| Compound | Space group | Case | Theory | Remark | Result | expt. |
|---|---|---|---|---|---|---|
| Pt$_2$Mg$_3$Si$_4$ | C2/m, no. 12 | - | DFT (r2SCAN) | - | nearest-neighbour Pt–Si distance 2.35 Å; nearest-neighbour Mg–Pt distance 2.74 Å; nearest-neighbour Mg–Si distance 2.80 Å | - |
| Cmc21 Rb2Se3(110) on Amm2 La4O4Se3(100) | - | - | r²SCAN+rVV10 with HSE06 band edges | - | VBO (Rb$_2$Se$_3$ relative to La$_4$O$_4$Se$_3$) 0.29 eV; CBO (Rb$_2$Se$_3$ relative to La$_4$O$_4$Se$_3$) -0.40 eV | - |
| Cr$_2$Ca$_3$Si$_3$O$_{12}$ garnet | - | - | rev-vdW-DF2 | - | compression modulus 153 GPa | bulk modulus 162 GPa (uvarovite, adiabatic) |
| GaInBP$_3$ | P3m1, no. 156 | +1% (0001) biaxial strain | hybrid DFT (HSE06) | - | ε$_⊥$ (normal to the (0001) plane) -0.422 % | - |
| monoclinic gadolinia | - | - | r²SCAN shifted to the HSE06 gap | - | refractive index in the long-wavelength limit 2.02; electronic contribution to the dielectric constant 4.08; index of refraction at 589 nm 2.05; zero-frequency electronic birefringence Δn(0) 0.040; birefringence at a wavelength of 589 nm 0.042; Abbe number V$_d$ 42 | refractive index 2.04 (B, at 589 nm); Gd2O3 (Ia-3): electronic permittivity 4.4 (square of refractive index) |
| Au$_4$Pd$_3$Y$_2$ | C2/m, no. 12 | - | DFT (r2SCAN) | - | D(E$_F$) 0.38 per eV per atom | - |
| AlAg$_2$F$_5$ | Cmcm, no. 63 | - | DFT (r2SCAN) | - | electron mass parallel to the b-axis 0.55 m₀; a-axis electron effective mass 0.66 m₀; electron effective mass along [001] 0.84 m₀ | - |
| WS$_2$ (0001)/KTbS$_2$ (0001) stack | - | - | r²SCAN+rVV10 with HSE06 band edges | 4f levels left out | VBO (WS$_2$ relative to KTbS$_2$) -0.68 eV; CBO (WS$_2$ relative to KTbS$_2$) -2.31 eV | - |
| Cd$_2$Na$_{13}$(1$\bar{2}$1) | P$\bar{1}$, no. 2 | - | r²SCAN+rVV10 | - | work function 2.88 eV | - |
| Ir$_2$YSi | I4$_1$/amd, no. 141 | - | DFT (r2SCAN) | - | imaginary dielectric function ε$_2$ (interband only) at 3 eV 15; imaginary dielectric function ε$_2$ (interband only) at 5 eV 8.2 | - |
| BaAg2Sn2 | I4/mmm | +1.5% biaxial strain in the (100) plane, other dimensions held | optB88-vdW | - | electronic density of states near the Fermi level (within about 0.2 eV) 0.395 states/eV per atom; energy relative to the unstrained structure 4.315 meV atom⁻¹; half-trace of the in-plane stress tensor (compression negative) 1.496 GPa | - |
| ZrSiS | P4/nmm | - | DFT (r2SCAN) | - | E$_f$ -1.36 eV/atom | - |
| Si | Ia-3 | +0.5% biaxial strain in the (110) plane | spline MEAM (force field) | - | energy relative to the unstrained structure 1.127 meV atom⁻¹; half-trace of the in-plane stress tensor (compression negative) 1.960 GPa | - |
| AlLiCs$_2$Cl$_6$ | Fm$\bar{3}$m, no. 225 | +2.25% (111) biaxial strain | hybrid DFT (HSE06) | - | V/N 27.1 Å³ per atom | - |
| Sn$_2$In$_4$Ag$_2$AuCu$_3$ | Fmm2, no. 42 | - | hybrid DFT (HSE06) | - | electronic density of states near the Fermi level (within about 0.4 eV) 0.300 states/eV per atom; mixing energy relative to Au$_2$AgIn$_2$Sn and Cu$_2$AgIn$_2$Sn in the P$\bar{4}$m2 structure 2.129 meV atom⁻¹ | - |
| Rh$_3$ScB$_2$ | P6/mmm, no. 191 | - | hybrid DFT (HSE06) | - | V/N 12.4 Å³ per atom | - |
| Ga$_2$ZrHf$_5$O$_2$ | Amm2, no. 38 | - | hybrid DFT (HSE06) | - | V/N 16.4 Å³ per atom | - |
| smithsonite (ZnCO3) | R-3c | interstitial Zn, in the growth that favours it most | r²SCAN with HSE06 band edges | further charges may be stable | formation energy ΔE$_f$ with the Fermi level at the center of the bandgap 4.05 eV | - |
| Cr$_2$AlC (0001)/BaMg$_2$Sb$_2$ (0001) stack | - | - | r²SCAN+rVV10 | - | smallest cross-interface atomic separation 2.72 Å; interface dipole barrier 1.63 eV | - |
| PdZn$_2$O$_4$ | Imma, no. 74 | for T = 300 K | DFT (r2SCAN) | - | frequency ω at which the normalized cumulative κ$_L$ of 100 nm grains reaches 50% 83 1/cm; frequency ω at which the normalized cumulative κ$_L$ of 100 nm grains reaches 90% 256 1/cm | - |
| γ-tellurium dioxide | - | - | N12 | - | static relative permittivity 15.0 | TeO2 (P41212): static permittivity 23.4 (single crystal, 298 K) |
| Pt$_4$Co$_2$Fe$_3$(001) | C2/m, no. 12 | d$_{slab}$ = 15.0 Å | PBEsol+DMFT | - | maximum PM-phase persistent d-shell moment 2.894 μ_B; max. d-shell μ$_{inst}$ 3.021 μ_B | - |
| β-Al$_2$Ca$_3$N$_4$ | - | for T = 600 K | DFT (r2SCAN) | - | lattice thermal conductivity along the a axis 2.9 W/(m K); phonon thermal conductivity along b 3.2 W/(m K); κ$_L$,c 3.2 W/(m K) | - |
| InF$_3$ (indium fluoride) | Pm$\bar{3}$m, no. 221 | - | DFT (r2SCAN) | - | static relative permittivity 5.4 | - |